Computed values

Crystal & Space group & Method & Result \\
\hline
Te3O8 & C2 & r2SCAN+rVV10 & unit-cell volume (22 atoms) 288.0 Å³ \\
MoTa7Nb & Imm2 & BEEF-vdW & cell volume V (Z = 2) 324.3 Å³ \\